DFT results

compound & symmetry & system & theory & result \\
\hline
ZrHfCa2SbP3 & Pm, no. 6 & -0.5% (001) biaxial strain & TASK & DOS within ~0.2 eV of EF 0.097 states/eV per atom \\
CuGaInO4 & R3m, no. 160 & - & r2SCAN & DOS within ~0.2 eV of EF 0.141 states/eV per atom; spin polarisation near the Fermi level -93.81 %; maximum site-projected spin moment 0.694 Bohr magnetons \\
AgPt6Sc & P4/mmm, no. 123 & - & r2SCAN-L & DOS within ~0.2 eV of EF 0.982 states/eV per atom \\
(11-20)-oriented ZrHf3N3 surface & R3m, no. 160 & 8.0 Å slab & HSE06 & DOS within ~0.2 eV of EF 0.311 states/eV per atom \\
(311)-oriented fluorite-type In2Pt surface & - & 7.7 Å slab & r2SCAN & DOS within ~0.2 eV of EF 0.489 states/eV per atom \\
GaIrSr2N & P4/mmm, no. 123 & - & r2SCAN & DOS within ~0.2 eV of EF 0.559 states/eV per atom; direction-averaged Drude plasma frequency 5.264 eV; intraband plasma frequency ωp (E ∥ ab) 4.887 eV; intraband plasma frequency ωp (E ∥ c) 5.948 eV; orientationally averaged ρλ figure of merit 11.67 10⁻¹⁶ Ω m²; ab-plane ρ × λ 14.04 10⁻¹⁶ Ω m² \\
Co6PdFe & Pmm2 & - & PBEsol & DOS within ~0.2 eV of EF 0.934 states/eV per atom; spin polarisation near the Fermi level -67.13 %; maximum site-projected spin moment 2.602 Bohr magnetons \\
Ga4Li3PdBa2 & P-4m2, no. 115 & - & r2SCAN+SOC & DOS within ~0.2 eV of EF 0.585 states/eV per atom \\
V2CSn & Ama2, no. 40 & - & r2SCAN & DOS within ~0.2 eV of EF 0.707 states/eV per atom \\
Ru3V & Imm2, no. 44 & - & r2SCAN & DOS within ~0.2 eV of EF 0.760 states/eV per atom; ⟨vF⟩ 4.190 10⁵ m/s \\
(11-20)-oriented Pd4HfSc3 surface & R-3m, no. 166 & 9.3 Å slab & mTASK & DOS within ~0.2 eV of EF 0.565 states/eV per atom \\
ScNiC2 & Amm2 & - & PBEsol+SOC & DOS within ~0.2 eV of EF 0.360 states/eV per atom \\
IrNiSi & P4/nmm & - & WC & DOS within ~0.2 eV of EF 0.787 states/eV per atom \\
ZrHfSe3Te & P3m1, no. 156 & - & r2SCAN+D3(BJ) & DOS within ~0.2 eV of EF 0.150 states/eV per atom \\
ZnPdCa2P2 & P-6m2, no. 187 & - & vdW-DF-cx & DOS within ~0.2 eV of EF 0.419 states/eV per atom \\
Zr2CN & C2/m, no. 12 & - & PBEsol & DOS within ~0.2 eV of EF 0.252 states/eV per atom \\